{"formula": "Ti2Os", "sg": "P-3m1, #164", "xc": "r2SCAN", "unit cell volume (6 atoms) [Å³]": 91.71, "volume per atom [Å³]": 15.29}
{"formula": "Li3Ag2AuAt6", "sg": "P31m", "xc": "PET-MAD-S 1.6 (machine-learned potential)", "unit cell volume (12 atoms) [Å³]": 450.3}
{"formula": "LiRhGeO4", "sg": "Imma, #74", "xc": "r2SCAN", "unit cell volume [Å³]": 290.6, "number of formula units Z": 4}
{"formula": "AsCu3", "sg": "Pm-3m, #221", "xc": "PBE", "unit cell volume (4 atoms) [Å³]": 53.29}
{"formula": "HfSSe", "sg": "R3m, #160", "xc": "SevenNet-l3i5+D3(BJ) (machine-learned potential)", "unit cell volume (hexagonal axes, Z = 3) [Å³]": 205.2}
{"formula": "Ba2WO5", "sg": "Pnma, #62", "xc": "PET-OMAD-S (machine-learned potential)", "unit cell volume (32 atoms) [Å³]": 483.0}
{"formula": "Cr2Co3H6", "sg": "C2/m, #12", "xc": "r2SCAN", "unit cell volume (22 atoms) [Å³]": 150.0, "volume per atom [Å³]": 6.820}
{"formula": "TiGeO4", "sg": "P21/c, #14", "xc": "SCAN", "unit cell volume (12 atoms) [Å³]": 119.2, "volume per atom [Å³]": 9.930}